At the r2SCAN level, intermetallic Y3Rh2Zn9 in Immm, orthorhombic shows a shear modulus μ of 36.9 GPa, a modulus of elasticity in tension of 98.3 GPa, a Poisson's ratio of 0.33, a theoretical density of 7.31 g/cc, an incompressibility K of 96.1 GPa and a universal anisotropy index A^U of 1.0.
At the r2SCAN level, intermetallic Mg3Ag3Ga2 in P-62m, hexagonal shows a shear modulus μ of 32.2 GPa, a modulus of elasticity in tension of 83.3 GPa, a Poisson's ratio of 0.29, a theoretical density of 6.09 g/cc, an incompressibility K of 64.9 GPa and a universal anisotropy index A^U of 0.29.
According to r2SCAN, BaTiOF4 in Pbcm, orthorhombic has a shear modulus μ of 28.4 GPa, a modulus of elasticity in tension of 73.7 GPa, a Poisson's ratio of 0.30, a theoretical density of 4.70 g/cc, an incompressibility K of 56.7 GPa and a universal anisotropy index A^U of 0.89.
According to r2SCAN, Sr2Ag4InGe3 (strontium silver indium germanide) in P-4m2, tetragonal has a shear modulus μ of 25.2 GPa, a modulus of elasticity in tension of 66.9 GPa, a Poisson's ratio of 0.33, a theoretical density of 6.93 g/cc, an incompressibility K of 63.9 GPa and a universal anisotropy index A^U of 0.28.
According to r2SCAN, wurtzite aluminum monophosphide in P63mc, hexagonal has a shear modulus μ of 50 GPa and a modulus of elasticity in tension of 126 GPa.
At the r2SCAN level, intermetallic Sc6InSn in P4/mmm, tetragonal shows a shear modulus μ of 41.6 GPa, a modulus of elasticity in tension of 103 GPa, a Poisson's ratio of 0.24, a theoretical density of 4.53 g/cc, an incompressibility K of 67.5 GPa and a universal anisotropy index A^U of 0.60.
According to r2SCAN, SrAgGa2Si (strontium silver gallium silicide) in Imm2, orthorhombic has a shear modulus μ of 39.8 GPa, a modulus of elasticity in tension of 99.5 GPa, a Poisson's ratio of 0.25, a theoretical density of 5.88 g/cc, an incompressibility K of 66.1 GPa and a universal anisotropy index A^U of 0.10.
At the r2SCAN+rVV10 level, Cs2Nb3O5Cl7 in C2/c, monoclinic shows a shear modulus μ of 18.6 GPa, a modulus of elasticity in tension of 47.5 GPa, a Poisson's ratio of 0.28, a theoretical density of 3.64 g/cc, an incompressibility K of 28.9 GPa and a universal anisotropy index A^U of 2.2.
At the r2SCAN level, Cr2VTe4 (chromium vanadium telluride) in C2/m, monoclinic shows a shear modulus μ of 32.2 GPa, a modulus of elasticity in tension of 80.2 GPa, a Poisson's ratio of 0.24, a theoretical density of 6.30 g/cc, an incompressibility K of 51.2 GPa and a universal anisotropy index A^U of 0.39.
As measured, MgIn2Te4 (β-Cu2HgI4 type, I-42m) has a density of 5.39 g/cm³. According to r2SCAN+rVV10, MgIn2Te4 in I-4 has a shear modulus μ of 14.4 GPa, a modulus of elasticity in tension of 36.7 GPa, a Poisson's ratio of 0.28, a theoretical density of 5.15 g/cc, an incompressibility K of 27.5 GPa and a universal anisotropy index A^U of 1.0.
In experiments on Mn (P4132), the density is 7.29 g/cm³ (β). In experiments on Mn (I-43m), the Young's modulus is 195 GPa, the Poisson's ratio is 0.24 (polycrystal, derived from measured elastic moduli) and the bulk modulus is 124 GPa (compressibility). In experiments on Mn (α, I-43m), the shear modulus is 79.5 GPa. According to r2SCAN, elemental manganese in P4132, cubic has a shear modulus μ of 70.8 GPa, a modulus of elasticity in tension of 158 GPa, a Poisson's ratio of 0.12, a theoretical density of 6.39 g/cc, an incompressibility K of 68.7 GPa and a universal anisotropy index A^U of 0.08.
At the r2SCAN level, intermetallic SrNiIrCu in R3m, rhombohedral shows a shear modulus μ of 37.4 GPa, a modulus of elasticity in tension of 98.7 GPa, a Poisson's ratio of 0.32, a theoretical density of 8.56 g/cc, an incompressibility K of 84.4 GPa and a universal anisotropy index A^U of 4.9.
At the r2SCAN+U level, CaSnVF6 (calcium tin vanadium fluoride) in P-31c, trigonal shows a shear modulus μ of 18.7 GPa, a modulus of elasticity in tension of 50.9 GPa, a Poisson's ratio of 0.36, a theoretical density of 3.85 g/cc, an incompressibility K of 53.0 GPa and a universal anisotropy index A^U of 2.1.
At the r2SCAN level, intermetallic BaNi2Ga3 in Cmcm, orthorhombic shows a shear modulus μ of 50.5 GPa, a modulus of elasticity in tension of 128 GPa, a Poisson's ratio of 0.27, a theoretical density of 7.26 g/cc, an incompressibility K of 90.7 GPa and a universal anisotropy index A^U of 0.24.
At the r2SCAN level, Ca3AuIn3Ge2 in P-62m shows a shear modulus μ of 41.3 GPa, a modulus of elasticity in tension of 100 GPa, a Poisson's ratio of 0.22, a theoretical density of 6.33 g/cc, an incompressibility K of 58.9 GPa and a universal anisotropy index A^U of 0.05.
According to r2SCAN, Ca10Ge6F in I-42m, tetragonal has a shear modulus μ of 26.5 GPa, a modulus of elasticity in tension of 66.3 GPa, a Poisson's ratio of 0.25, a theoretical density of 3.28 g/cc, an incompressibility K of 44.2 GPa and a universal anisotropy index A^U of 1.1.
At the r2SCAN+rVV10 level, Mg2InN (magnesium indium nitride) in P63/mmc, hexagonal shows a shear modulus μ of 24 GPa and a modulus of elasticity in tension of 64 GPa.
At the r2SCAN level, intermetallic La2PdZn2 in C2/m, monoclinic shows a shear modulus μ of 15.4 GPa, a modulus of elasticity in tension of 42.7 GPa, a Poisson's ratio of 0.38, a theoretical density of 7.19 g/cc, an incompressibility K of 61.1 GPa and a universal anisotropy index A^U of 0.86.
At the r2SCAN level, MgNb3O8 (magnesium niobium oxide) in Cm, monoclinic shows a shear modulus μ of 49.8 GPa, a modulus of elasticity in tension of 134 GPa, a Poisson's ratio of 0.34, a theoretical density of 4.48 g/cc, an incompressibility K of 131 GPa and a universal anisotropy index A^U of 1.4.
According to r2SCAN, Sc2Ni4P3 (scandium nickel phosphide) in P-62m, hexagonal has a shear modulus μ of 89.2 GPa, a modulus of elasticity in tension of 228 GPa, a Poisson's ratio of 0.28, a theoretical density of 5.95 g/cc, an incompressibility K of 172 GPa and a universal anisotropy index A^U of 0.01.
According to r2SCAN, TlCu2Te2 (thallium copper telluride) in I4/mmm, tetragonal has a shear modulus μ of 13.8 GPa, a modulus of elasticity in tension of 36.7 GPa, a Poisson's ratio of 0.33, a theoretical density of 7.79 g/cc, an incompressibility K of 35.6 GPa and a universal anisotropy index A^U of 0.59.
According to r2SCAN, Ni6In2C (nickel indium carbide) in Fm-3m, cubic has a shear modulus μ of 52.3 GPa, a modulus of elasticity in tension of 143 GPa, a Poisson's ratio of 0.37, a theoretical density of 9.28 g/cc, an incompressibility K of 180 GPa and a universal anisotropy index A^U of 0.36.
According to r2SCAN+rVV10, Ba2AgAs (barium silver arsenide) in Fm-3m, cubic has a shear modulus μ of 22.9 GPa, a modulus of elasticity in tension of 56.9 GPa, a Poisson's ratio of 0.24, a theoretical density of 6.00 g/cc, an incompressibility K of 36.9 GPa and a universal anisotropy index A^U of 0.08.
According to r2SCAN+rVV10, BaSrMgAsP in Cmc21, orthorhombic has a shear modulus μ of 27.6 GPa, a modulus of elasticity in tension of 68.3 GPa, a Poisson's ratio of 0.24, a theoretical density of 4.06 g/cc, an incompressibility K of 41.7 GPa and a universal anisotropy index A^U of 0.50.
At the r2SCAN level, strontium gallium sulfide in Cccm, orthorhombic shows a shear modulus μ of 24 GPa and a modulus of elasticity in tension of 60 GPa.
According to r2SCAN, Y2Rh4IrB4 (yttrium rhodium iridium boride) in Fmmm, orthorhombic has a shear modulus μ of 101 GPa, a modulus of elasticity in tension of 261 GPa, a Poisson's ratio of 0.29, a theoretical density of 9.20 g/cc, an incompressibility K of 209 GPa and a universal anisotropy index A^U of 0.23.
According to r2SCAN+U, Ag5Co2F12 (silver cobalt fluoride) in C2/m, monoclinic has a shear modulus μ of 12.2 GPa, a modulus of elasticity in tension of 34.0 GPa, a Poisson's ratio of 0.40, a theoretical density of 5.44 g/cc, an incompressibility K of 50.1 GPa and a universal anisotropy index A^U of 2.5.
According to r2SCAN+U, CrIr2V3O12 (chromium iridium vanadium oxide) in Imma, orthorhombic has a shear modulus μ of 55 GPa and a modulus of elasticity in tension of 140 GPa.
At the r2SCAN level, intermetallic V5Mn3 in P4/mmm, tetragonal shows a shear modulus μ of 86.9 GPa, a modulus of elasticity in tension of 189 GPa, a Poisson's ratio of 0.09, a theoretical density of 6.89 g/cc, an incompressibility K of 75.5 GPa and a universal anisotropy index A^U of 0.36.
As measured, RhAs3 (Im-3) has a density of 7.21 g/cm³ (skutterudite, 298 K, X-ray density) and a bulk modulus of 130 GPa (skutterudite). According to r2SCAN, skutterudite rhodium triarsenide has a shear modulus μ of 84.0 GPa, a modulus of elasticity in tension of 207 GPa, a Poisson's ratio of 0.23, a theoretical density of 7.09 g/cc, an incompressibility K of 128 GPa and a universal anisotropy index A^U of 0.02.
At the PBEsol level, NbRuB2 (niobium ruthenium boride) in Pmc21, orthorhombic shows a shear modulus μ of 115 GPa and a modulus of elasticity in tension of 303 GPa.
At the r2SCAN+rVV10 level, intermetallic RbIn in R-3m, rhombohedral shows a shear modulus μ of 3 GPa and a modulus of elasticity in tension of 9 GPa.